| Formula | Space group | Case | Functional | Remark | Result |
|---|---|---|---|---|---|
| tetragonal La8Ge5As | I-4 | - | r2SCAN meta-GGA | - | La 5d orbital occupancy per atom 2.0; La 4f orbital occupancy per atom 0.1; centre of gravity of the occupied La 4f states with respect to the Fermi energy -1.45 eV; Ge 4s orbital occupancy per atom 1.4; centre of gravity of the occupied Ge 4s states with respect to the Fermi energy -7.83 eV; Ge 4p orbital occupancy per atom 3.0 |
| rhombohedral Ce2PH4 | R-3m | - | r2SCAN meta-GGA | - | density of states at the Fermi level 0.66 per eV per atom |
| hexagonal Ba3Pb2Si3O11 | P-6 | - | r2SCAN meta-GGA | - | K0 42 GPa |
| cubic KNa2As | Fm-3m | using the KNa2Sb cell parameters | HSE06 hybrid DFT | - | calculated smallest valence-to-conduction band gap at the same k-point 0.594 eV |
| monoclinic Be2Mg2Se3S | Cm | - | WC | - | directionally averaged hole effective mass (harmonic mean) 0.498 m_0 |
| W5Si3 (110) [I4/mcm] on K2PtS2 (001) [Immm] | - | - | r2SCAN+rVV10 | - | shortest nearest-neighbour distance across the interface 2.47 angstrom; potential step due to the interface dipole 3.85 eV |
| FeRh2Pt9 | P4/mmm | - | r2SCAN meta-GGA | - | iron electric field gradient (Vzz) -0.42 ×10²¹ V/m²; iron electric field gradient (EFG) asymmetry parameter 0.00 |
| monoclinic Pb2MgSnSe4 | P2/m | under uniaxial strain of +1.5% in the [010] direction | GGA-PBEsol | without LO-TO splitting | highest Γ-point phonon frequency 179 cm-1 |
| tetragonal AuAlSiSe4 | I-4 | - | SevenNet-0 (machine-learned potential) | - | K0 34 GPa |
| rhombohedral Y5Sc3As8 | R-3m | - | HSE06 hybrid DFT | - | calculated band-gap energy 0.00 eV |
| thiospinel CoRh2S4 | Fd-3m | (311) slab, Rh termination above 3 S | r2SCAN meta-GGA | - | work function 5.04 eV |
| CaRuF6 | C2/m | - | r2SCAN+rVV10 | - | hull distance 23 meV/atom; atomization energy per atom 4.61 eV per atom; density 4.03 g/cm^3 |
| tetragonal Mg2NbNi9 | P4/mmm | - | r2SCAN meta-GGA | - | magnetic moment per atom 0.19 μB per atom |
| tetragonal SrNi4Si4 | P42/nmc | - | r2SCAN meta-GGA | - | strontium electric field gradient (Vzz) -0.36 ×10²¹ V/m²; strontium electric field gradient (EFG) asymmetry parameter 0.00; Sr quadrupolar coupling constant CQ (absolute value) 2.64 MHz; highest-frequency Sr NQR line 0.440 MHz; nickel electric field gradient (Vzz) 1.36 ×10²¹ V/m²; nickel electric field gradient (EFG) asymmetry parameter 0.05 |
| tetragonal BaIn2Al2 | I4/mmm | - | r2SCAN meta-GGA | - | maximum ρλ over the transport axes 63.4 ×10⁻¹⁶ Ω m² |
| laitakarite (Bi4Se3) | - | - | BEEF-vdW | - | calculated E_LUMO − E_HOMO 0.000 eV |